Calculated properties

Q: What does r²SCAN+rVV10 give for orthorhombic Ba2SnSe3F2 in Pnma?
A: The mean electron mass is 1.30 electron masses.

Q: What does r²SCAN+rVV10 give for BaGeSe3 in Cmce (at 300 K)?
A: The frequency below which heat is carried in 100 nm grains (50%) is 36 cm-1 and the frequency below which heat is carried in 100 nm grains (90%) is 117 cm-1.

Q: What does r²SCAN+U and HSE06 give for CaLaFeTaO6 in Pc?
A: The highest polar longitudinal frequency is 765 cm-1.

Q: What does HSE06 give for rhombohedral ZnGa3HfN5 in R3m?
A: The calculated band gap is 3.2 eV.